| formula | symmetry | method | clamped-ion dielectric permittivity ε(∞) | lattice contribution to the permittivity ε_latt | refraction index | n_max − n_min | sub-bandgap reflectance | optical polarizability [Å³ per formula unit] |
|---|---|---|---|---|---|---|---|---|
| cubic Nd2Ru2O7 (neodymium ruthenate) | Fd-3m, No. 227 | PBEsol+U | 7.52 | 12.8 | 2.74 | 0.000 | 0.217 | 22.6 |